Calculated properties

C11H6ClO3P (P-1) / r²SCAN+rVV10 / unit cell volume 482.7 Å³ / number of formula units Z 2
nickel fluoride NiF3 (Pm-3m) / r²SCAN+rVV10 / unit cell volume (Z = 1) 50.13 Å³
stannite Ag2CdSnS4 / r²SCAN+rVV10 / unit cell volume 386.9 Å³ / number of formula units Z 2
indium gallium nitride InGaN2 (Pmc2_1) / GGA-PBE / unit cell volume (8 atoms) 110.3 Å³ / volume per atom 13.79 Å³
copper silicide Cu2Si (Immm) / optB88-vdW / unit cell volume 76.03 Å³ / number of atoms in the cell 6
calcium palladium hydride Ca2Pd6H (Fm-3m) / r²SCAN / unit cell volume 554.4 Å³ / number of atoms in the cell 36
scandium beryllium carbide Sc2BeC2 (I4/mmm) / r²SCAN+rVV10 / unit cell volume 126.2 Å³ / number of atoms in the cell 10
potassium vanadium oxide KVO2 (Pna2_1) / r²SCAN / unit cell volume (Z = 4) 255.7 Å³
Fe13O20 (I41/a) / r²SCAN+U / unit cell volume (132 atoms) 1457 Å³
tetragonal Tl2Ba2CuO6 / PET-OMAD-S (machine-learned potential) / unit cell volume 344.2 Å³ / number of atoms in the cell 22
Se (P3121) / r²SCAN+rVV10 (remark: doubtful: it relaxed to a cell whose proportions differ from the given one's by over 8%) / unit cell volume 80.47 Å³ / number of atoms in the cell 3
SnSi3O8 (P3) / rigid-ion Morse (force field) / unit cell volume (12 atoms) 221.9 Å³